With r2SCAN meta-GGA, we obtain for Ni2MnGa in C2/m a N(EF) of 0.33 per eV per atom. Calculations on IrRhV₂ in Cmmm with r2SCAN meta-GGA yield a N(EF) of 0.86 per eV per atom. With r2SCAN meta-GGA, we obtain for Cu₇PtPd₄ in P3̄m1 a N(EF) of 0.42 per eV per atom. With r2SCAN meta-GGA, we obtain for La2Ir3CuSi4 in P-4m2 a N(EF) of 0.52 per eV per atom. With r2SCAN meta-GGA, we obtain for La2Ni4PdP3 in P-4m2 a N(EF) of 0.65 per eV per atom. Calculations on Sc3Te3Se in I4132 with r2SCAN+rVV10 yield a N(EF) of 0.47 per eV per atom. Calculations on RhNb₃Ti₄ in Pmmm with r2SCAN meta-GGA yield a N(EF) of 1.32 per eV per atom. Calculations on Pt₆RhNi in P4/mmm with r2SCAN meta-GGA yield a N(EF) of 1.09 per eV per atom. With r2SCAN meta-GGA, we obtain for Hf₂C in Pnma a N(EF) of 0.54 per eV per atom. Calculations on PtRh₄V₅ in P4/mmm with r2SCAN meta-GGA yield a N(EF) of 0.90 per eV per atom. Calculations on Pd₄P in Pm with r2SCAN meta-GGA yield a N(EF) of 0.35 per eV per atom. With r2SCAN+rVV10, we obtain for Bi₃In₂Ca in C2/c a N(EF) of 0.44 per eV per atom. Calculations on Rh3In2S2 in R-3m with r2SCAN meta-GGA yield a N(EF) of 0.46 per eV per atom. Calculations on FeNi2 in C2/m with r2SCAN meta-GGA yield a N(EF) of 0.77 per eV per atom. Calculations on Sc2Mn3RhSi4 in P-4m2 with r2SCAN meta-GGA yield a N(EF) of 0.35 per eV per atom. With r2SCAN meta-GGA, we obtain for FeYBC in P4/nmm a N(EF) of 0.43 per eV per atom. With r2SCAN meta-GGA, we obtain for MnNi14Ir in Amm2 a N(EF) of 1.07 per eV per atom. Calculations on EuPd2 in Fd-3m with r2SCAN meta-GGA yield a N(EF) of 0.62 per eV per atom. With r2SCAN meta-GGA, we obtain for Zn₄PtSr₂Ge₃ in P4̄m2 a N(EF) of 0.36 per eV per atom. With r2SCAN+rVV10, we obtain for La₄CBiSb in Cmcm a N(EF) of 0.55 per eV per atom. With r2SCAN meta-GGA, we obtain for Au₄AgSr₂Si₃ in P4̄m2 a N(EF) of 0.32 per eV per atom. With r2SCAN+rVV10, we obtain for Ca₂SrF in Fd3̄m a N(EF) of 0.41 per eV per atom. With r2SCAN meta-GGA, we obtain for Au₃Cu₆Pt in P2₁/m a N(EF) of 0.29 per eV per atom. With r2SCAN+rVV10, we obtain for La₄BBr₅ in C2/m a N(EF) of 0.49 per eV per atom. Calculations on Pt₆Ni₅Sb in Immm with r2SCAN meta-GGA yield a N(EF) of 0.80 per eV per atom. With r2SCAN+rVV10, we obtain for PtSr₂As₃ in Fmmm a N(EF) of 0.32 per eV per atom. Calculations on SnCu₄Pd₇ in P3̄m1 with r2SCAN meta-GGA yield a N(EF) of 0.37 per eV per atom. Calculations on AlIr₃Ca₂ in R3̄m with r2SCAN meta-GGA yield a N(EF) of 0.62 per eV per atom. Calculations on GaZn₇La₂ in P4̄m2 with r2SCAN meta-GGA yield a N(EF) of 0.53 per eV per atom. Calculations on AgCoTe4 in C2/m with r2SCAN+rVV10 yield a N(EF) of 0.31 per eV per atom. Calculations on Bi₂FeHf₆ in P6̄2m with r2SCAN meta-GGA yield a N(EF) of 0.59 per eV per atom. With r2SCAN meta-GGA, we obtain for Pd₄La₂CaGe₃ in P4̄m2 a N(EF) of 0.57 per eV per atom.